According to PBEsol, HgLiMgSb in F-43m has a shear modulus (Hill average) of 25.73 GPa, a Young's modulus (Hill average) of 64.92 GPa, an elastic constant C11 of 96.15 GPa, an elastic constant C12 of 20.04 GPa and an elastic constant C44 of 19.70 GPa. According to r2SCAN, ordered Cd0.5Zn0.5S in Cm (at 300 K) has a frequency below which heat is carried (50%) of 38 cm-1 and a frequency below which heat is carried (90%) of 82 cm-1. At the r²SCAN with HSE06's shift level, amorphous Ge36As20Se44 (remark: a learned potential made the glass; this method failed a lab check: Tauc gap, between like materials) shows a computed Tauc gap of 1.011 eV. According to r²SCAN+U, Be2F6Fe in C2/c has a field gradient Vzz (Be) of 0.189 ×10²¹ V/m², a field gradient's asymmetry (Be) of 0.82, a quadrupole coupling size (Be) of 0.242 MHz, a highest NQR line (Be) of 0.134 MHz, a field gradient Vzz (Fe) of 20.4 ×10²¹ V/m² and a field gradient's asymmetry (Fe) of 0.22. According to HSE06, Cs2SiH4F2 in C2/m has a computed least direct gap of 4.49 eV and a computed band gap with spin-orbit coupling of 4.45 eV. According to HSE06, HfTe3 in P2_1/m has a computed band gap of 0.0 eV. According to r2SCAN, AgPd in Pmmn has a field gradient Vzz (Pd) of 0.56 ×10²¹ V/m², a field gradient's asymmetry (Pd) of 0.88, a quadrupole coupling size (Pd) of 8.94 MHz, a highest NQR line (Pd) of 2.41 MHz, a field gradient Vzz (Ag) of -1.21 ×10²¹ V/m² and a field gradient's asymmetry (Ag) of 0.87. According to r²SCAN+rVV10, ordered CaSe0.8S0.2 in Immm has a rms displacement at 298 K (Ca, a) of 0.092 Å, a rms displacement at 298 K (Ca, b) of 0.094 Å, a rms displacement at 298 K (Ca, c) of 0.093 Å, a rms displacement at 298 K (Se, a) of 0.088 Å, a rms displacement at 298 K (Se, b) of 0.086 Å and a rms displacement at 298 K (Se, c) of 0.088 Å. According to vdW-DF2, As2BaO8Zr in C2/m has a computed smallest direct gap of 3.268 eV. According to r2SCAN, Pd4Pt2Sn in C2/m has a colour CIELAB (L*) of 85, a colour CIELAB (a*) of 0.00, a colour CIELAB (b*) of 5 and a colour CIELAB (C*) of 5. At the r²SCAN shifted to the HSE06 gap level, Tl2CuF8 in C2/m shows a refractive index at 589 nm (nearly perpendicular to the ab plane) of 1.70, a refractive index at 589 nm (at 7° from a) of 1.77 and a refractive index at 589 nm (along b) of 1.78. At the r²SCAN+rVV10 level, amorphous Ge24Sb13Te63 (remark: a learned potential made the glass) shows a harmonic heat capacity (100 K) of 0.179 J/(g K), a harmonic heat capacity (150 K) of 0.199 J/(g K), a harmonic heat capacity (200 K) of 0.207 J/(g K), a harmonic heat capacity (250 K) of 0.212 J/(g K), a harmonic heat capacity (300 K) of 0.214 J/(g K) and a harmonic heat capacity (400 K) of 0.216 J/(g K). According to r2SCAN, Ga2LaPdPt2 in Cmmm has a volume of 18 Å³/atom. According to r2SCAN, AsFeLaO in P4/nmm (at 300 K) has a cubic forces at classical thermal displacements percent of harmonic of 17, a four phonon percent of heat carrying phonons scattering of 13 and a tunnelling percent of conductivity of 1. At the r2SCAN level, Ru3V2Zr in P4/mmm shows an electrons per atom (filled shells, Zr 4d) of 3.0, a band centre from the Fermi level (filled shells, Zr 4d) of -2.02 eV, an electrons per atom (filled shells, V 3d) of 3.8, a band centre from the Fermi level (filled shells, V 3d) of -2.89 eV, an electrons per atom (filled shells, Ru 4d) of 7.3 and a band centre from the Fermi level (filled shells, Ru 4d) of -3.10 eV. At the r²SCAN+U+rVV10 level, Br4Cs2F2W in C2/m shows a nearest neighbours (W–F) of 1.94 Å, a nearest neighbours (W–Br) of 2.57 Å and a nearest neighbours (Cs–F) of 3.02 Å.